DFT results

Formula; Space group; Theory; States at the Fermi level per eV per atom of its element (Sc 3d); States at the Fermi level per eV per atom of its element (Rh 4d); States at the Fermi level per eV per atom of its element (Zn 3d)
ZnRh2Sc; P4/mmm; r2SCAN meta-GGA; 0.22; 0.39; 0.011